Computed values

| crystal | functional | remark | formation energy per atom [eV atom⁻¹] |
|---|---|---|---|
| a-AlLaSiOx (Al:La:Si = 42:40:18) | r2SCAN | a learned potential made the glass | -3.353 |
| a-Ga–Ge–Te–S (7 at.% Ga, 21 at.% Ge, 29.5 at.% Te and 42.5 at.% S) | r2SCAN+D3 | a learned potential made the glass | -0.220 |
| amorphous Si58Al25La17 oxynitride with 39% N | r2SCAN | a learned potential made the glass | -2.335 |
| a-Ge–As–Se (18 at.% Ge, 32 at.% As and 50 at.% Se) | r2SCAN+D3 | a learned potential made the glass | -0.070 |
| amorphous Si60Y24Al16 oxide | r2SCAN | a learned potential made the glass | -3.148 |
| amorphous silicon aluminum titanium oxide (Al/(Si+Al+Ti) = 0.12, Ti/(Si+Al+Ti) = 0.1) | r2SCAN | a learned potential made the glass | -2.934 |
| a-Ga–Si–Se–S (10 at.% Ga, 10 at.% Si, 31.2 at.% Se and 48.8 at.% S) | r2SCAN+D3 | a learned potential made the glass | -0.262 |